First-principles data

compound; symmetry; method; result
Sc3PbH; Pm-3m; r2SCAN+rVV10; volume of the unit cell (Z = 1) 92.50 Å³
KLiCu2Si4O10F2; P-1; r2SCAN+U; "volume of the unit cell 233.6 Å³; number of atoms in the cell 20"
Ga8P2As4BiSb; I-42m; r²SCAN; "volume of the unit cell 762.0 Å³; number of atoms in the cell 32"
Os2Be2AlSiH; P1; r²SCAN; volume of the unit cell (Z = 1) 72.59 Å³
ZrRuSi; Pnma; PBEsol; "volume of the unit cell 189.8 Å³; number of formula units Z 4; volume per atom 15.82 Å³"
rocksalt LaSb; Fm-3m; SevenNet-l3i5 (machine-learned potential); volume of the unit cell (Z = 4) 280.5 Å³
ZrPo; P63/mmc; N12; volume of the unit cell (Z = 2) 101.4 Å³
Ba3ZrHf2O9; P-3m1; PW91; "volume of the unit cell 224.1 Å³; number of atoms in the cell 15"